ZrNb7 (R-3m), (10-11) surface | r²SCAN | surface energy: 2.00 J/m2
Cd2MgSe2S(110) surface (Cmc2_1, orthorhombic) | r2SCAN+rVV10 | surface energy: 0.51 J/m2
Co8B(311) surface (Fm-3m, cubic) | r²SCAN | surface energy: 2.18 J/m2
InAu4Sc5(110) surface (P4/mmm, tetragonal), 9.5 Å thick | PET-MAD-S 1.6 (machine-learned potential) | surface energy: 1.19 J/m2